Computed values

pyrochlore calcium pyrotantalate, ion: O, by: vacancy, directions: 1 / a search for hops corrected in HSE06 (with a learned potential, which alone relaxed some or all structures) / HSE06 migration energy for vacancy-mediated O diffusion along the most favorable pathway 3.02 eV